Computed values

At the hybrid DFT (HSE06) level, orthorhombic CaP2SrZn in Cmc21, #36 shows a computed minimum direct band gap of 1.61 eV and a computed energy gap including spin-orbit interaction of 0.99 eV.
According to DFT (r2SCAN), tetragonal AgCuGa4 in P4/mmm, #123 has a principal EFG component Vzz at the Cu site of 0.67 ×10²¹ V/m², a Cu quadrupolar asymmetry parameter ηQ of 0.00, a magnitude of the Cu quadrupole coupling constant of 3.58 MHz, a highest nuclear quadrupole resonance frequency of copper of 1.79 MHz, a principal EFG component Vzz at the Ag site of -4.61 ×10²¹ V/m² and an Ag quadrupolar asymmetry parameter ηQ of 0.00.